First-principles data

crystal & space group & functional & result \\
\hline
M'-type LuO$_4$Ta & - & LAK & unit cell volume 146.8 Å³; number of formula units Z 2; volume per atom 12.24 Å³ \\
Li2RhGa & F-43m & HSE12s & unit-cell volume 208.8 Å³; number of atoms in the cell 16; volume per atom 13.05 Å³ \\
BaGeO$_6$Te & P$\bar{6}$c2, No. 188 & r2SCAN+rVV10 & unit-cell volume 260.6 Å³; number of formula units Z 2 \\
Br$_6$GeSr & Fm$\bar{3}$m, No. 225 & SevenNet-0 (machine-learned potential) & cell volume V 1423 Å³; number of formula units Z 4 \\
Al$_2$PSb & Cm, No. 8 & PBE & volume of the conventional unit cell 401.5 Å³; number of formula units Z 4; volume per atom 25.10 Å³ \\
CsF$_7$Se & R3, No. 146 & r2SCAN & cell volume (hexagonal axes) 488.7 Å³; number of formula units Z 3 \\
Ag$_4$NiSc$_5$ & P4/mmm, No. 123 & PBEsol & cell volume (Z = 1) 185.2 Å³ \\
ErNi2Ge2 & I4/mmm & PBEsol & unit-cell volume (Z = 2) 156.4 Å³ \\
Sc2PdAl3 & R-3m & r2SCAN+D3(BJ) & cell volume V (hexagonal axes) 308.8 Å³; number of atoms in the cell 18; volume per atom 17.15 Å³ \\
Ag$_6$AlGa$_3$Sr$_2$ & P$\bar{6}$m2, No. 187 & MACE-MPA-0 (machine-learned potential) & unit cell volume (12 atoms) 259.5 Å³ \\
GaInS$_2$ & R3m, No. 160 & r2SCAN & cell volume (hexagonal axes) 275.3 Å³; number of formula units Z 3 \\
CdInSb$_2$Sr & P3m1, No. 156 & PBEsol & volume of the unit cell (Z = 1) 153.8 Å³; volume per atom 30.77 Å³ \\
Mo$_2$RuTaW$_2$ & I4/mmm, No. 139 & LDA & conventional cell volume 365.5 Å³; number of atoms in the cell 24 \\
S$_6$ScTa & Pm, No. 6 & SevenNet-l3i5+D3(BJ) (machine-learned potential) & cell volume V (Z = 1) 150.8 Å³ \\
BaNiS2O8 & R-3 & LAK & volume of the unit cell (hexagonal axes, 36 atoms) 454.7 Å³; volume per atom 12.63 Å³ \\
CuTa & P$\bar{6}$m2, No. 187 & r2SCAN & cell volume 30.45 Å³; number of atoms in the cell 2 \\